DFT results

When Ba2SrSiO (#123) is calculated with r²SCAN+rVV10, the heat of formation is -1.4 eV/atom. When Co2Pt4Ni3 (#12) is calculated with MACE-MPA-0 (machine-learned potential), the heat of formation is -0.1 eV/atom. We ran AM05 on Rb2N2F (C2/m) and found that its heat of formation is -1.3 eV/atom. We ran r²SCAN+rVV10 on zinc-blende GeC and found that its heat of formation is 0.3 eV/atom. We ran PBEsol on LiRhTe2 (#164) and found that its heat of formation is -0.6 eV/atom. We ran r2SCAN on La3Rh4P4 (#71) and found that its heat of formation is -1.3 eV/atom. We ran r2SCAN on ReSTe (#216) and found that its heat of formation is -0.4 eV/atom. We ran r2SCAN on YCu3Te3 (R-3) and found that its heat of formation is -0.6 eV/atom.